| formula | space group | functional | ΔE_hull [meV/atom] | cohesive energy [eV per atom] | DOS at the Fermi level [per eV per atom] | bare Sommerfeld coefficient [mJ/(mol K²)] | density [g/cc] |
|---|---|---|---|---|---|---|---|
| orthorhombic V-Ni-Al compound VNiAl | Cmcm | r²SCAN | 29 | 4.75 | 0.85 | 6.03 | 6.07 |